Calculated properties

Y3TiO (space group Pm-3m) by DFT-r2SCAN -> conventional cell volume (Z = 1) 112.5 Å³, volume per atom 22.50 Å³
rhombohedral Rb$_4$BeP$_2$ (space group R-3m, No. 166) by DFT-PBEsol -> unit cell volume (hexagonal axes, 21 atoms) 733.2 Å³, volume per atom 34.91 Å³
cubic Si$_3$Ge$_5$ (space group P-43m, No. 215) by GFN1-xTB (tight binding) -> unit cell volume 187.4 Å³, number of formula units Z 1
tetragonal CsSrClI$_2$ (space group P4/mmm, No. 123) by DFT-PBE -> unit-cell volume 242.1 Å³, number of atoms in the cell 5
Cu4SiS4 (space group P21/c) by DFT-r2SCAN -> volume of the conventional unit cell 1212 Å³, number of atoms in the cell 72, volume per atom 16.84 Å³
rhombohedral Ba$_2$PtAl$_2$ (space group R-3m, No. 166) by PET-OMAD-S (machine-learned potential) -> unit cell volume (hexagonal axes, 15 atoms) 490.3 Å³
tetragonal AgZn$_2$AlS$_4$ (space group I-42m, No. 121) by CAM-B3LYP -> unit-cell volume (Z = 2) 332.2 Å³
orthorhombic Ta$_3$CB$_2$ (space group Amm2, No. 38) by MACE-MPA-0 (machine-learned potential) -> unit cell volume 285.6 Å³, number of formula units Z 4
pyrochlore Cd$_2$Ta$_2$O$_7$ by r2SCAN+rVV10 -> cell volume (88 atoms) 1113 Å³
galena (PbS) by AM05 -> unit cell volume (8 atoms) 208.0 Å³, volume per atom 26.00 Å³
rhombohedral Y$_3$HfRu$_4$ (space group R-3m, No. 166) by DFT-r2SCAN -> volume of the conventional unit cell (hexagonal axes) 449.3 Å³, number of formula units Z 3
tetragonal KMn$_2$AuAs$_2$ (space group I4mm, No. 107) by r2SCAN+rVV10 -> conventional cell volume 287.0 Å³, number of formula units Z 2
trigonal Fe$_3$Co$_5$Pd$_2$ (space group P3m1, No. 156) by PET-OMat-S (machine-learned potential) -> cell volume (10 atoms) 121.4 Å³, volume per atom 12.14 Å³
orthorhombic WRh$_2$Co (space group Ama2, No. 40) by DFT-PBEsol -> cell volume (16 atoms) 209.2 Å³, volume per atom 13.08 Å³
Mg2MnN2 (space group I4/mmm) by r2SCAN+rVV10 -> conventional cell volume (Z = 2) 117.1 Å³, volume per atom 11.71 Å³
monoclinic Ta$_2$S$_5$ (space group C2/c, No. 15) by r2SCAN+rVV10 -> volume of the conventional unit cell 581.8 Å³, number of formula units Z 4, volume per atom 20.78 Å³
M'-LuTaO4 (space group P2/c) by GAM (remark: doubtful: it relaxed to a cell whose proportions differ from the given one's by over 8%) -> cell volume 155.3 Å³, number of formula units Z 2
NbP (space group I41md) by DFT-PBE -> volume of the conventional unit cell 127.8 Å³, number of formula units Z 4, volume per atom 15.97 Å³
rhombohedral Sc$_2$Se$_3$ (space group R-3m, No. 166) by DFT-r2SCAN -> unit cell volume (hexagonal axes) 375.6 Å³, number of formula units Z 3
tetragonal Ca$_2$CuAsO$_4$ (space group P4/mmm, No. 123) by DFT-PBE -> unit cell volume 103.6 Å³, number of formula units Z 1
Sc5Ag4Cd (space group P4/mmm) by PET-MAD-S 1.6 (machine-learned potential) -> conventional cell volume (10 atoms) 204.0 Å³, volume per atom 20.40 Å³
tetragonal La$_2$MgZnN (space group P4/mmm, No. 123) by DFT-r2SCAN -> unit-cell volume (5 atoms) 113.5 Å³, volume per atom 22.71 Å³
K2EuSiSe5 (space group P21/c) by HSEsol -> unit-cell volume 1005 Å³, number of formula units Z 4, volume per atom 27.93 Å³
tetragonal K$_2$MnBr$_5$ (space group I4mm, No. 107) by r2SCAN+U+rVV10 -> cell volume 527.5 Å³, number of atoms in the cell 16, volume per atom 32.97 Å³
orthorhombic AlB$_3$N$_2$As$_2$ (space group Pmm2, No. 25) by rev-vdW-DF2 -> unit cell volume 109.1 Å³, number of formula units Z 1
monoclinic Fe$_3$SnSi (space group Pm, No. 6) by DFT-r2SCAN -> unit cell volume 1275 Å³, number of formula units Z 16
monoclinic Ca$_5$Ag$_4$ (space group P2$_1$/c, No. 14) by DFT-r2SCAN -> conventional cell volume 503.6 Å³, number of formula units Z 2
tetragonal VCu$_8$ (space group I4/mmm, No. 139) by DFT-r2SCAN (remark: not the ground state) -> volume of the unit cell 214.5 Å³, number of atoms in the cell 18
alpha-NiS (space group P63/mmc) by TPSS -> cell volume 53.00 Å³, number of formula units Z 2, volume per atom 13.25 Å³
orthorhombic Sm$_2$Te$_3$ (space group Immm, No. 71) by r2SCAN+rVV10 -> unit cell volume 368.0 Å³, number of atoms in the cell 10
monoclinic SbB$_3$O$_6$ (space group C2, No. 5) by r2SCANh -> cell volume V 219.6 Å³, number of formula units Z 2
Ga4Sb3As (space group Amm2) by DFT-PBEsol -> unit cell volume 459.2 Å³, number of formula units Z 2